Simulation summary

| compound | space group | theory | result |
|---|---|---|---|
| Ca3Al2O6 | I4/mmm | hybrid DFT (HSE06) | volume of the conventional unit cell 252.4 Å³; number of formula units Z 2; volume per atom 11.47 Å³ |
| titanium ruthenium nickel silicide Ti2RuNi2Si5 | P4mm | DFT-PBEsol | volume of the conventional unit cell (10 atoms) 126.1 Å³ |
| potassium bismuth sulfide KBiS2 | P-3m1 | DFT (r2SCAN) | unit cell volume (4 atoms) 110.3 Å³ |
| calcium platinum nitride CaPtN | P4_2/mmc | SevenNet-l3i5 (machine-learned potential) | unit cell volume 101.6 Å³; number of atoms in the cell 6 |